Simulation summary

## Fr2PdPtO4 (Amm2)
r2SCAN results
unit-cell volume (Z = 2): 410.7 Å³